Simulation summary

r2SCAN predicts that LaIrPdGe2 (lanthanum iridium palladium germanide) (P4/nmm, #129) has a spectral position of the reflectivity minimum of 490 nm and a R at the reflectance dip of 34 %.
r2SCAN gives Ca1 Ge1 N1 Ru2 (Cmcm, #63) a spectral position of the reflectivity minimum of 470 nm and a R at the reflectance dip of 50 %.
r2SCAN gives IrAgIn4 (I4/mcm) a spectral position of the reflectivity minimum of 440 nm and a R at the reflectance dip of 49 %.
r2SCAN gives P1 Pd1 S2 Y4 (P2/m, #10) a spectral position of the reflectivity minimum of 670 nm and a R at the reflectance dip of 25 %.
r2SCAN predicts that intermetallic BaLaGa4 (Immm, #71) has a spectral position of the reflectivity minimum of 630 nm and a R at the reflectance dip of 40 %.
r2SCAN gives Sc4Rh7Sb6 (scandium rhodium antimonide) (Im-3m, #229) a spectral position of the reflectivity minimum of 470 nm and a R at the reflectance dip of 44 %.
r2SCAN gives intermetallic IrZn4 (Im-3m, #229) a spectral position of the reflectivity minimum of 700 nm and a R at the reflectance dip of 32 %.
r2SCAN predicts that Sr2HfPd3Sb4 (strontium hafnium palladium antimonide) (P-4m2, #115) has a spectral position of the reflectivity minimum of 520 nm and a R at the reflectance dip of 36 %.